DFT results

| formula | space group | case | theory | remark | result |
|---|---|---|---|---|---|
| Cs₂GaF₅ | P4/mmm | - | DFT (r2SCAN) | - | basal-plane hole effective mass 14 mₑ; hole mass parallel to the c-axis 7.3 mₑ |
| popovite (Cu₅O₂(AsO₄)₂) | - | 300 K | DFT (r2SCAN) | - | median group velocity of heat-carrying phonons along the direction of highest thermal conductivity 2.1 km s⁻¹; median phonon scattering time for heat-carrying modes in the direction of best heat conduction 4.3 ps |
| Fm-3m Rh(100) on Pnma CsPbBr3(010) | - | - | r²SCAN+rVV10 | this method failed a lab check: work of separation | work of separation per unit area 1.35 J/m2 |
| BaSrPt2As2 | P-3m1 | - | r²SCAN+rVV10 | - | absorption cross section per particle volume (C_abs/V) for a small sphere immersed in water, 400 to 700 nm 29 μm²/μm³; absorption cross section per particle volume (C_abs/V) for a small sphere immersed in water, 700 to 1350 nm 4.7 μm²/μm³ |